Calculated properties

Cr3SBr4Cl3 (P3m1) was studied in r²SCAN+U+rVV10, where its unit-cell volume (Z = 1) equals 257.7 Å³.
Th2AlSn (Fm-3m) was studied in DFT-r2SCAN, where its conventional cell volume (16 atoms) equals 446.9 Å³.
trigonal Co2Ga2Ge (P-3m1) was studied in PET-OMat-S (machine-learned potential), where its volume of the conventional unit cell equals 68.81 Å³ and its number of atoms in the cell equals 5.
Within r²SCAN+rVV10, Tl3ZnBr5 (Pnma) is found to have a unit cell volume (36 atoms) of 1156 Å³.
Ge5Si2C7 (R3m) was studied in rev-vdW-DF2, where its volume of the unit cell (hexagonal axes, Z = 3) equals 508.3 Å³.
Within PET-OMat-S (machine-learned potential), Mg2ZnHgS4 (P-42m) is found to have a unit cell volume (8 atoms) of 185.8 Å³.
Within DFT-r2SCAN, Cs3AlO3 (C2/m) is found to have a unit-cell volume (28 atoms) of 638.7 Å³.
Within DFT-PBEsol, tetragonal Lu2Pd2Si (P4/mbm) is found to have a volume of the conventional unit cell of 189.5 Å³ and a number of atoms in the cell of 10.
tetragonal AgIn3Sb2Se2 (P-4m2) was studied in r²SCAN+rVV10, where its unit-cell volume (Z = 1) equals 248.6 Å³ and its volume per atom equals 31.07 Å³.
monoclinic ClLaO2Pb (P2_1/m) was studied in PBEsol+D3, where its volume of the conventional unit cell equals 218.2 Å³ and its number of atoms in the cell equals 10.
Mn6IrNiN2 (Fm-3m) was studied in DFT-PBE, where its cell volume V equals 460.9 Å³ and its number of formula units Z equals 4.
cubic cesium hexabromotungstate(IV) (Fm-3m) was studied in r²SCAN+U+rVV10, where its unit-cell volume equals 1218 Å³ and its number of atoms in the cell equals 36.